First-principles data

BiAgCs2Cl6 double perovskite in Fm-3m; MACE-MPA-0 (machine-learned potential); unit-cell volume 1333 Å³; number of atoms in the cell 40; volume per atom 33.33 Å³
Mo3SnS2Se6 in P3m1; GFN1-xTB (tight binding) (remark: doubtful: it relaxed to a cell whose proportions differ from the given one's by over 8%); unit cell volume (12 atoms) 231.3 Å³
MnY2BaO5 in I4/mcm; PBE+U; unit-cell volume 513.7 Å³; number of formula units Z 4
CdCaAsBr in Pmm2; revTPSS; unit-cell volume 141.7 Å³; number of formula units Z 1; volume per atom 35.43 Å³
SnGe2Si7 in I-4m2; r2SCAN; volume of the unit cell (20 atoms) 437.8 Å³
Hf2Os2CuAl2 in I4mm; r2SCAN; cell volume V 221.2 Å³; number of formula units Z 2; volume per atom 15.80 Å³
Zn3Pb2BaO6 in C2; PBEsol; conventional cell volume 380.5 Å³; number of atoms in the cell 24
LuN in F-43m; PET-MAD-S 1.6 (machine-learned potential); unit-cell volume 131.1 Å³; number of formula units Z 4
Ir8Nb in I4/mmm; r2SCAN; volume of the conventional unit cell 261.2 Å³; number of atoms in the cell 18
CrNi6O8 in Immm; r2SCAN+U+rVV10; unit cell volume 282.3 Å³; number of atoms in the cell 30
VW in Cmmm; SevenNet-0 (machine-learned potential); unit-cell volume 59.54 Å³; number of formula units Z 2; volume per atom 14.89 Å³
monoclinic Ga2Se3; MACE-MPA-0 (machine-learned potential); conventional cell volume 524.7 Å³; number of atoms in the cell 20